[DFT (r2SCAN)] LaCo2Ge2 (103) (space group I4/mmm), Co termination above Ge: tensile surface stress averaged over directions = 0.2 N/m
[DFT (r2SCAN)] MnNiSi2 (space group P21): bulk modulus = 185 GPa
[r2SCAN and r2SCAN+rVV10] Bi3InTe6 (space group R3m): electronic permittivity = 22.3, ionic permittivity = 53.5, refractive index = 4.73, birefringence = 0.654, reflectance below the gap = 0.424, electronic polarisability = 71.2 Å³ per formula unit
[DFT (r2SCAN)] Ta3RuPt2 (space group Pmma): field gradient Vzz (Ru) = -6.26 ×10²¹ V/m², field gradient's asymmetry (Ru) = 0.12, quadrupole coupling size (Ru) = 69.7 MHz, highest NQR line (Ru) = 20.8 MHz
[r2SCAN+rVV10] SiAsPo3 (space group R-3): formation energy = 0.07 eV per atom
[MACE-MPA-0 (machine-learned potential)] Sr2Pb4Te5S (space group C2/m): volume = 34.8 Å³ per atom
[r2SCAN+rVV10] CuHg2AlSe4 (space group I-4): bulk modulus = 63 GPa
[r2SCAN+rVV10] ZnGeF4 (space group C2/c): computed band gap = 3.14 eV
[r2SCAN+rVV10] K3AlP2 (space group P-1): formation energy = -0.64 eV per atom
[r2SCAN+U] LiVP2O7 (space group P21): elastic constant (C44) = 64.5 GPa, elastic constant (C55) = 40.1 GPa, elastic constant (C66) = 67.4 GPa, elastic constant (C15) = -24.5 GPa, elastic constant (C25) = -23.2 GPa, elastic constant (C35) = -22.4 GPa
[hybrid DFT (HSE06)] Rb6Zn2O5 (space group C2/m): computed band gap = 2.79 eV
[DFT (r2SCAN)] Nb (space group Im-3m): plasma energy = 9.3 eV, root mean square Fermi speed = 0.65 ×10⁶ m/s, states of both spins at Fermi level = 1.39 per eV per atom, electron phonon coupling lambda = 1.60, transport electron phonon coupling = 1.43, phonon energy below which half of the transport coupling lies = 15 meV; vs lab value: plasma energy = 7.91 eV (from infrared Drude fit, optical), electron–phonon coupling constant = 0.98 (tunnelling)
[DFT (r2SCAN)] LaNbO4 (space group I4_1/amd): shear modulus (Hill average) = 36.21 GPa, Young's modulus (Hill average) = 98.58 GPa, elastic constant C11 = 204.5 GPa, elastic constant C12 = 52.45 GPa, elastic constant C13 = 77.91 GPa
[r2SCAN+rVV10 shifted to the HSE06 gap] K3Bi3USe8 (space group R-3m): onset of direct absorption at 10 per μm = 3.65 eV, direct absorption at 589 nm = 0.00 per μm, efficiency of an ideal solar cell 0.5 μm thick by direct absorption = 5.9 %
[r2SCAN+U] Sr3Fe2(SeO3)6 (space group R-3c), at 300 K: frequency below which heat is carried (50%) = 41 cm-1, frequency below which heat is carried (90%) = 84 cm-1
[r2SCAN+U+rVV10] CsSn2VBr8 (space group P-1): nearest neighbours (V–Br) = 2.52 Å, nearest neighbours (Sn–Br) = 2.75 Å, nearest neighbours (Cs–Br) = 3.54 Å
[DFT (PBEsol)] Ni9Al2Si (space group P4/mmm): volume = 10.7 Å³ per atom
[HSE06 with spin-orbit coupling where it matters, over all directions] Ge2N3H (space group Cmc2_1): electron effective mass = 0.32 electron masses
[hybrid DFT (HSE06)] HP2-SiS2, Ni incorporated on the Si sublattice (site 3 of 3), 1 in 12: lattice constant a = 7.564 Å, lattice constant b = 7.750 Å, lattice constant c = 14.95 Å, mean distance from the doped site to its 4 nearest neighbours = 2.138 Å, change in volume per atom = 2.246 %
[DFT (r2SCAN)] Sc2Mo (space group C2/m): magnetic moment = 0.19 μB per atom
[DFT (r2SCAN)] AgScP2O7 (space group P2_1/c), at 300 K: cubic forces at classical thermal displacements percent of harmonic = 14, tunnelling percent of conductivity = 53
[PBEsol+DMFT] NdFe2Si2 (101) (space group I4/mmm), 7.3 Å film: largest lasting moment of a d shell in the paramagnet = 1.150 μB, largest instantaneous moment of a d shell = 1.949 μB, mass enhancement of the quasiparticles = 2.368
[r2SCAN+rVV10] La4P3 (space group R-3m): formation energy = -1.53 eV per atom
[hybrid DFT (HSE06)] Hf5TaNbC3 (space group P3m1): computed band gap = 0.00 eV